Simulation summary

[r2SCAN+rVV10] MnFr2S2 (No. 72): total magnetic moment per formula unit = 0.00 Bohr magnetons
[r2SCAN+rVV10] Mo3HgTe6 (No. 160): net moment per formula unit = 0.00 μB
[HSE06+D3] BiTeI (P3m1): magnetic moment = 0.00 μB/formula unit
[DFT (LDA)] MnGeO2 (No. 99) (remark: another spin order may be lower): magnetic moment = 3.72 μB/formula unit
[DFT (r2SCAN)] BaSrNBr (R3m): total magnetic moment = 0.00 μB/formula unit
[DFT (LDA)] Ni4Co4Fe (No. 139): net magnetic moment = 11.39 μB per formula unit
[DFT (r2SCAN)] Hg2MgSe3 (No. 44): magnetic moment = 0.00 μB per formula unit
[TASK] PbFCl-type NdSF (remark: other calculations of this phase find no net moment): magnetic moment = 3.00 μB/formula unit
[DFT (r2SCAN)] SnVNi2 (No. 139): net magnetic moment = 0.00 μB/formula unit
[MN15-L] GaInMo2O8 (No. 44) (remark: another spin order may be lower): total magnetic moment per formula unit = 2.00 Bohr magnetons
[DFT (r2SCAN)] Gd2Ni17 (P63/mmc): total magnetic moment per formula unit = 5.12 μB
[DFT (r2SCAN)] Ag2GaO3 (P63/mcm): magnetic moment = 0.00 μB per formula unit
[DFT-PBEsol] Sn4InAlMn6Zr (No. 187) (remark: another spin order may be lower): magnetic moment = 12.55 μB per formula unit
[DFT (r2SCAN)] Rh4As3Se5 (No. 146): total spin moment per formula unit = 0.00 μB
[hybrid DFT (HSE06)] LuWO4 (P2/c): net moment = 0.00 μB/formula unit
[r2SCAN+rVV10] CrOF (No. 59): magnetic moment per formula unit = 0.00 μB